Y2O3 (yttria) [R-3c, rhombohedral] | GGA-PBEsol | unit cell volume (hexagonal axes, 30 atoms) 428.4 Å³
Ni1 O2 Rb5 [Immm, orthorhombic] | r²SCAN | unit cell volume (Z = 2) 605.9 Å³ | volume per atom 37.87 Å³
Al2 O5 Si1 [Pnnm, orthorhombic] | PET-MAD-S 1.6 (machine-learned potential) | unit cell volume (32 atoms) 342.8 Å³ | volume per atom 10.71 Å³
ordered Sn0.5Ge0.5 [P63mc, hexagonal] | r²SCAN | unit cell volume (4 atoms) 115.0 Å³ | volume per atom 28.74 Å³
Ba1 Pb5 [P6/mmm, hexagonal] | HSE | unit cell volume 199.4 Å³ | number of formula units Z 1
Al1 B2 Ir4 Rh1 Sc2 [P4/mbm, tetragonal] | r²SCAN | unit cell volume (Z = 2) 263.6 Å³
ZrSe2 [Pca21] | MACE-MPA-0 (machine-learned potential) | unit cell volume 280.8 Å³ | number of atoms in the cell 12 | volume per atom 23.40 Å³
HfZrTi6N8 [Fmmm] | PET-OMAD-S (machine-learned potential) | unit cell volume 635.8 Å³ | number of atoms in the cell 64
Mo2N (dimolybdenum nitride) [I41/amd, tetragonal] | HSE | unit cell volume 140.6 Å³ | number of formula units Z 4
Li2CoFe3O6 [C2/m] | r²SCAN+U | unit cell volume 225.4 Å³ | number of formula units Z 2
In2 Ta1 Ti3 [P4/mmm, tetragonal] | MACE-MPA-0 (machine-learned potential) | unit cell volume (6 atoms) 112.8 Å³
Hf1 Se2 Te2 Zr1 [Pm, monoclinic] | optB88-vdW | unit cell volume 173.2 Å³ | number of formula units Z 1 | volume per atom 28.87 Å³
Nb2C (niobium subcarbide) [P-3m1, trigonal] | PBEsol+D3(BJ)-ATM | unit cell volume (Z = 1) 40.53 Å³
Cr1 Cu1 Fe1 Pt1 W4 [P21/m, monoclinic] | r²SCAN | unit cell volume (80 atoms) 1177 Å³
Cd6S3Te2Se [P31m] | PET-OMat-S (machine-learned potential) | unit cell volume 359.8 Å³ | number of formula units Z 1
La5 N10 Ti4 [I4/mmm, tetragonal] | r²SCAN | unit cell volume (Z = 2) 553.3 Å³